Calculated properties

SiGeC2 (P-4m2) was studied in GFN1-xTB (tight binding), where its volume of the conventional unit cell equals 94.31 Å³ and its number of formula units Z equals 2. Cs₂ClBr (P4/mmm) was studied in r2SCANh, where its volume of the conventional unit cell equals 183.8 Å³ and its number of formula units Z equals 1.